Formula; Symmetry; Functional; Result
Hf2VWNi2Si6; No. 8; r2SCAN meta-GGA; cell volume (Z = 2) 347.8 Å³
Ag4CuNCl2; No. 71; HSE12s; conventional cell volume (16 atoms) 329.5 Å³
TaRuAl; Imma; r2SCAN meta-GGA; "volume of the unit cell (12 atoms) 182.2 Å³; volume per atom 15.19 Å³"
Ir3PtCu2; No. 99; r2SCAN meta-GGA; "volume of the unit cell (6 atoms) 81.60 Å³; volume per atom 13.60 Å³"
PdNi2; No. 194; SevenNet-l3i5 (machine-learned potential); "conventional cell volume (6 atoms) 75.96 Å³; volume per atom 12.66 Å³"
W2Pt2C; No. 194; r2SCAN meta-GGA; "unit cell volume 135.2 Å³; number of atoms in the cell 10; volume per atom 13.52 Å³"
Heusler Pd2ZrAl; -; rVV10; "unit cell volume 274.6 Å³; number of formula units Z 4"
Sm3InS; No. 62; r2SCAN+rVV10; unit cell volume (Z = 4) 557.0 Å³
Hf2Zr2Pt3Au; Amm2; DFT (PBEsol); "unit-cell volume 296.1 Å³; number of atoms in the cell 16; volume per atom 18.51 Å³"
CdZnSeTe; Pmm2; r2SCAN meta-GGA; "unit cell volume 113.9 Å³; number of formula units Z 1; volume per atom 28.48 Å³"
rhombohedral indium monoselenide; -; PBE+D3(BJ); "volume of the unit cell (hexagonal axes) 351.8 Å³; number of atoms in the cell 12"
MgIn2Y3Zn3; No. 38; DFT (PBEsol); "cell volume V 387.8 Å³; number of atoms in the cell 18"
C6H12N6O10Zn; No. 2; r2SCAN+rVV10; "unit cell volume 316.0 Å³; number of atoms in the cell 35"
Sr2FeMoO6; P4/mmm; DFT (PBEsol); "unit cell volume 120.5 Å³; number of formula units Z 1"
galena (PbS); Fm-3m; DFT-LDA; "volume of the conventional unit cell 196.0 Å³; number of formula units Z 4"
Ga3P2As; No. 156; r2SCAN meta-GGA; "volume of the unit cell 126.2 Å³; number of formula units Z 1; volume per atom 21.03 Å³"
Ge7Si; Amm2; MACE-MPA-0 (machine-learned potential); cell volume (16 atoms) 366.5 Å³
Na2BaBe2F8; No. 166; r2SCAN meta-GGA; conventional cell volume (hexagonal axes, Z = 3) 472.7 Å³
GaNbO4; P-4m2; MACE-MPA-0+D3(BJ) (machine-learned potential); conventional cell volume (Z = 1) 62.82 Å³
RuRhZnSb; No. 216; r2SCAN meta-GGA; unit cell volume (16 atoms) 239.5 Å³
CsLiCo4As4; No. 123; r2SCAN meta-GGA; "volume of the conventional unit cell 181.4 Å³; number of formula units Z 1"
Cu4AgSn; F-43m; r2SCAN meta-GGA; "volume of the unit cell 340.3 Å³; number of formula units Z 4; volume per atom 14.18 Å³"
CSi2; No. 156; DFT-LDA; "unit cell volume 148.4 Å³; number of formula units Z 4"
HfPd2Cu; No. 139; DFT (PBEsol); "unit cell volume 119.9 Å³; number of formula units Z 2; volume per atom 14.98 Å³"
LiFeP; P4/nmm; vdW-DF2; "unit cell volume 84.97 Å³; number of atoms in the cell 6; volume per atom 14.16 Å³"
Er6MnSi2S14; No. 143; DFT (PBE); conventional cell volume (Z = 1) 470.1 Å³
In2GeS2; No. 166; r2SCAN+rVV10; unit-cell volume (hexagonal axes, Z = 6) 772.2 Å³
SbGa2AlP4; C2; DFT (PBEsol); "cell volume 335.2 Å³; number of formula units Z 2; volume per atom 20.95 Å³"
V2MnFe; No. 123; r2SCAN meta-GGA; "unit cell volume 52.92 Å³; number of atoms in the cell 4; volume per atom 13.23 Å³"
FeCoAl2; P4/mmm; r2SCAN meta-GGA; "unit-cell volume 47.64 Å³; number of atoms in the cell 4"
La4Pd3Ag; No. 25; r2SCAN meta-GGA; unit cell volume (Z = 1) 211.4 Å³
Cu3SbS4; P-43m; HISS; volume of the unit cell (8 atoms) 155.7 Å³